When electrons in ZnC4O4·2H2O (C2/c) is calculated with r2SCAN + SOC (remark: The electrons are so heavy that they may hop rather than move in bands, which the calculation assumes), the (S²σ/τ)_max at T = 300 K is 9.7 ×10¹⁰ W/(m K² s), the (S²σ/τ)_max at T = 600 K is 11 ×10¹⁰ W/(m K² s) and the (S²σ/τ)_max at T = 900 K is 10 ×10¹⁰ W/(m K² s).

When trigonal RbGaUCl6 (rubidium gallium uranium chloride) (P-31c, no. 163) is calculated with r2SCAN+U, the enthalpy of formation is -1.85 eV/atom.

When p-type conduction in trigonal PdLaSbO6 (P-31c, no. 163) is calculated with HSE06 + SOC (remark: The holes are so heavy that they may hop rather than move in bands, which the calculation assumes), the thermopower S with 1e+18 carriers/cm³ at 900 K is 870 uV/K, the thermopower S with 1e+19 carriers/cm³ at 900 K is 672 uV/K, the thermopower S with 1e+20 carriers/cm³ at 900 K is 474 uV/K and the thermopower S with 1e+21 carriers/cm³ at 900 K is 274 uV/K.

When tetragonal NbRh2Fe intermetallic (P4/mmm, no. 123) is calculated with SevenNet-0 (machine-learned potential), the enthalpy of formation is -0.32 eV/atom.

When tetragonal CdSn2As2 (cadmium tin arsenide) (I41/amd, no. 141) is calculated with r2SCAN+rVV10, the mass density is 5.61 g/cm3, the energy relative to competing phases is 58 meV/atom, the crystal binding energy relative to isolated atoms is 2.96 eV/atom and the DOS at EF is 0.21 per eV per atom.

We ran r2SCAN+rVV10 on a vertical MoSeTe/ZrSSe heterostructure of monolayers (remark: unreliable, as it has next to no gap) and found that its interlayer binding energy is 15.9 meV/Å^2, its d_interlayer is 3.67 angstrom and its interfacial dipole shift is -0.326 eV.

We ran r2SCAN with HSE06 band edges on a lanthanum monovacancy in tetragonal La4Si2O7Se3 (I41/amd, no. 141) (site multiplicity 16, Wyckoff letter h, frac. coords 0 0.01 0.33) (remark: further charges may be stable) and found that its PL FWHM (300 K, electron capture, initial charge -2) is 0.43 eV.

When interstitial hydrogen in pre-perovskite lead titanate (I4/m, no. 87) (growth conditions giving the lowest defect formation energy) is calculated with r2SCAN with HSE06 band edges (remark: further charges may be stable), the ΔEf(q = +1) with the Fermi energy at the VBM is -1.43 eV and the ΔEf(q = -1) with the Fermi energy at the VBM is 4.50 eV.

When a film of cubic MgAl2O4 (111) on Ruddlesden-Popper Ca3Ti2O7 (110) is calculated with r2SCAN+rVV10 with HSE06 band edges, the Ev(MgAl2O4) - Ev(Ca3Ti2O7) is 1.80 eV and the Ec(MgAl2O4) - Ec(Ca3Ti2O7) is 5.04 eV.

We ran AM05+U on orthorhombic Cd2Hg2ZnS5 (cadmium mercury zinc sulfide) (Imm2, no. 44) and found that its hole effective mass mh* harmonically averaged over directions is 0.195 m_e.

When a film of L21 Co2MnAl (110) on tetragonal ZnSnP2 (110) is calculated with r2SCAN+rVV10, the closest atomic contact across the interface is 2.13 angstrom and the interface dipole (ID) is 0.21 eV.

When orthorhombic Sr2CuHfS5 (strontium copper hafnium sulfide) (Cmc21, no. 36) is calculated with r2SCAN, the enthalpy of formation is -1.73 eV/atom.

We ran r2SCAN+SOC on a (0001)-oriented surface of rhombohedral Mg3Au2Ag2 intermetallic (R-3m, no. 166) (slab thickness = 6.7 Å) and found that its density of electronic states g(E) within roughly 0.2 eV on either side of the Fermi level is 0.314 states/eV per atom.

We ran r2SCAN on rhombohedral tungsten carbide (R3m, no. 160) and found that its mass density is 15.62 g/cm3, its crystal binding energy relative to isolated atoms is 7.84 eV/atom and its DOS at EF is 0.242 per eV per atom. In the lab, WC (P-6m2) shows a cohesive energy of 376 kcal/mol, or 8.15 eV per atom. In the lab, WC (simple hexagonal, P-6m2) shows a density of 15.7 g/cm³.

When a nitrogen-on-aluminum antisite defect in CuAu-ordered Ga0.5Al0.5N (P-4m2, no. 115) is calculated with r2SCAN with HSE06 band edges, the ZPL (h⁺ capture at q = 0) is 2.30 eV, the structural relaxation energy after a defect of charge 0 captures a hole is 1.30 eV, the ⟨ħω⟩ (h⁺ capture, initial q = 0) is 35 meV, the lower bound to the Huang-Rhys S factor for hole capture at a centre in charge state 0 is 37.5, the classical hole capture barrier (q = 0) is 0.19 eV and the PL peak position for radiative hole capture by the 0 charge state is 1.00 eV.

When rhombohedral SnSc2SiSe6 (R3, no. 146) is calculated with r2SCAN+rVV10, the calculated band gap is 1.24 eV.

We ran HSE06 on trigonal HfZrPtSe6 (hafnium zirconium platinum selenide) (P3m1, no. 156) ((0001)-plane biaxial strain: -1%) and found that its calculated band gap is 0.56 eV.

We ran r2SCAN+rVV10 on tetragonal CaLa2O2 (calcium lanthanum oxide) (I4/mmm, no. 139) and found that its C11 is 85.6 GPa, its C12 is 14.9 GPa, its C13 is 18.2 GPa, its C33 is 30.6 GPa, its C44 is 14.8 GPa and its C66 is 34.3 GPa.

When monoclinic Ag2Cr3NbS8 (silver chromium niobium sulfide) (P2/m, no. 10) is calculated with r2SCAN, the volume is 19.4 A^3/atom.

When orthorhombic Li5PO4F2 (Amm2, no. 38) is calculated with r2SCAN, the energy above hull (E_hull) is 46 meV/atom, the crystal binding energy relative to isolated atoms is 4.77 eV/atom and the mass density is 2.56 g/cm3.

When amorphous Al65Ca19B16 oxynitride with 38% N is calculated with r2SCAN+rVV10 (remark: a learned potential made the glass), the average Z*(Al) is 2.58 e, the average Z*(B) is 1.94 e, the average Z*(Ca) is 2.41 e, the average Z*(N) is -2.24 e and the average Z*(O) is -1.96 e.

When N on Ge's site in MgGeN2 (Cm) (site 2a at 0.5 0 0.51) is calculated with HSE06, the (+1/0) donor level above the valence band is 0.79 eV, the (+1/0) donor level below the conduction band is 1.97 eV, the (0/−1) acceptor level above the valence band is 1.61 eV and the (0/−1) acceptor level below the conduction band is 1.15 eV.

When monoclinic Ti2Se (titanium selenide) (C2/m, no. 12) is calculated with r2SCAN (remark: metallic, and in good metals electrons carry most of the heat), the K/G is 1.70, the P-wave velocity VP is 5.26 km s⁻¹, the shear-wave speed cs is 3.02 km s⁻¹, the mean sound speed is 3.35 km s⁻¹, the Debye temperature is 379 K and the theoretical minimum κL is 0.90 W/m·K.

When FeCo8 (I4/mmm) is calculated with r2SCAN, the N_3d(EF) of Fe in states/(eV·Fe atom) is 0.68 and the N_3d(EF) of Co in states/(eV·Co atom) is 0.61.